DFT results

According to r2SCAN+rVV10, LaEu₂SnN [P4/mmm, tetragonal] has a magnitude of the N quadrupole coupling constant of 0.614 MHz and a frequency of the uppermost N NQR line of 0.461 MHz.
According to DD-RSH-CAM, Se vacancy in Zn3GaAlSe6 [R3] (site 3a at 0 0 0.29) (remark: further charges may be stable) has a transition level ε(2+/0) measured from the VBM of 1.70 eV, a transition level ε(2+/0) measured down from the CBM of 1.43 eV, a transition level ε(0/2-) measured from the VBM of 2.63 eV and a transition level ε(0/2-) measured down from the CBM of 0.49 eV.
According to HSE06 hybrid DFT, YCrMoO₆ [P3̄1c, trigonal] has a magnitude of the largest Cr magnetic moment within atomic spheres of 2.43 μ_B.
According to vdW-DF2, ordered MoVSe₃.₅Te₀.₅ [Cm, monoclinic] has a DOS within ~0.4 eV of E_F of 0.263 states/eV per atom, a degree of spin polarisation around E_F of -29.08 % and a largest local magnetic moment (spin contribution) of 0.951 μ_B.
According to r2SCAN meta-GGA, TiNbSn₂ [Pmm2, orthorhombic] has a net magnetic moment μ of 0.00 μB/atom.
At the r2SCAN+rVV10 level, InSnTe3 [P-31m] shows an electron density-of-states effective mass of 0.27 m_0, an effective DOS N_c (T = 300 K) of 3.5e+18 cm⁻³, a spacing of the two lowest CBs of 0.00 eV, a hole effective mass of 0.73 m_0, a hole density-of-states effective mass of 3.4 m_0 and a VB effective density of states at 300 K of 1.6e+20 cm⁻³.
At the DD-RSH-CAM level, K2NiF4-type Ba₂SnO₄ (+0.8% (001) biaxial strain) shows a computed E_g (direct) of 6.013 eV.
According to evGW0@r2SCAN, Ba₃In₄O₉ [R3̄, rhombohedral] has a computed band-gap energy of 3.12 eV.
At the r2SCAN + SOC level, CB electrons in SnF₃ [Fm3̄m, cubic] shows a Seebeck coefficient at 300 K and a carrier concentration of 1e+18 cm⁻³ of -529 μV/K, a Seebeck coefficient at 300 K and a carrier concentration of 1e+19 cm⁻³ of -332 μV/K, a Seebeck coefficient at 300 K and a carrier concentration of 1e+20 cm⁻³ of -151 μV/K and a Seebeck coefficient at 300 K and a carrier concentration of 1e+21 cm⁻³ of -41 μV/K.
At the r2SCAN meta-GGA level, KBa₄O₄ [I4/m, tetragonal] (NM calculation) shows a volume per atom of 24.7 Å³/atom.
According to r2SCAN meta-GGA, LiY₂S₃ [C2/m, monoclinic] has a minimum plasma energy over polarizations of 3.68 eV, an E_p,mid/E_p,max of the three principal plasma energies of 0.98, a solar absorption efficiency of a flat surface of 63 %, a visible light transmission (VLT) at 10 nm film thickness of 91 %, a localized surface plasmon resonance quality factor −ε_1/ε_2 at 633 nm of 0.00 and a reflectance at 633 nm of 5 %.
At the r2SCAN meta-GGA level, ZrFeB₄ [Cmmm, orthorhombic] shows a bulk modulus K of 224 GPa.
At the HSE06 hybrid DFT level, a (110) slab of AgMg₂InS₄ [I4̄2m, tetragonal] (Mg₂S₂ termination above AgInS₂, from the bulk band edges) shows a surface ionization energy of 6.76 eV.
According to HSE06 + SOC, holes in Cs₂PtC₂ [P3̄m1, trigonal] has a Seebeck coefficient at 600 K and a carrier concentration of 1e+18 cm⁻³ of 713 μV/K, a Seebeck coefficient at 600 K and a carrier concentration of 1e+19 cm⁻³ of 515 μV/K, a Seebeck coefficient at 600 K and a carrier concentration of 1e+20 cm⁻³ of 315 μV/K and a Seebeck coefficient at 600 K and a carrier concentration of 1e+21 cm⁻³ of 106 μV/K.
At the HSE06 + SOC level, the Ge/Zn₀.₆₈₇₅Cd₀.₃₁₂₅S₀.₈₇₅Te₀.₁₂₅ heterojunction (substrate: Ge(110)) (remark: this method failed a lab check: barrier for electrons) shows a conduction band offset ΔE_c (positive if lower in the first layer) of -0.122 eV.
According to r2SCAN+rVV10, Cs3Zr7BCl20 [R-3c] has a Pugh ratio (K/G) of 1.48, a longitudinal speed of sound of 3.49 km s⁻¹, a shear-wave speed c_s of 2.08 km s⁻¹, an average sound velocity of 2.30 km s⁻¹, a Debye temperature of 232 K and a minimum phonon thermal conductivity of 0.49 W/(m·K).